DFT results

We ran r²SCAN on Fe2GaMg3 (space group Fd-3m) and found that its total spin moment is 0.00 μB/formula unit. We ran r²SCAN on GeMnZr (space group Pnma) (remark: other calculations of this phase find no net moment) and found that its total magnetic moment per formula unit is 2.94 μB. We ran v2-sregTM on Sc2MnCuAl4 (space group Amm2) (remark: another spin order may be lower) and found that its net magnetic moment is 2.10 μB/formula unit. We ran r²SCAN on Ag2PbS3 (space group Cmc21) and found that its total magnetic moment per formula unit is 0.00 μB. When Pd2Te4V (space group C2/m) is calculated with r²SCAN, the net magnetic moment is 0.00 μB per formula unit. When perovskite LuNdO3 is calculated with r²SCAN (remark: 4f moments left out), the magnetic moment per formula unit is 0.00 μB. We ran HSE06 on MnGaIn (space group Amm2) (remark: another spin order may be lower) and found that its total magnetic moment is 3.77 μB/formula unit. When Ge4Ni15Zn (space group P4/mmm) is calculated with r²SCAN (remark: the magnetic order is undecided), the net moment per formula unit is 2.67 μB. We ran HSE06 on FeCr3S6 (space group R3) and found that its net moment is 4.0 μB/formula unit. When Ge4KNi4Sc16Te16 (space group P2/m) is calculated with r2SCAN+rVV10, the net moment per formula unit is 0.00 μB. We ran HSE06+D3 on IrPTe (space group Pbca) and found that its magnetic moment is 0.00 μB/formula unit. When Fe6Ge2Si3Sn (space group P3m1) is calculated with PBEsol (remark: another spin order may be lower), the net magnetic moment is 6.27 μB per formula unit. We ran r²SCAN on GaAl3As4 (space group P-43m) and found that its magnetic moment per formula unit is 0.00 μB. We ran r²SCAN on O6ScSr3Y (space group R-3c) and found that its total spin moment is 0.00 μB per formula unit. When HfLa2O5 (space group Pnma) is calculated with HSE06, the magnetic moment is 0.00 μB/formula unit. We ran r²SCAN on PaHTe (space group P-6m2) and found that its net magnetic moment is 0.00 μB/formula unit.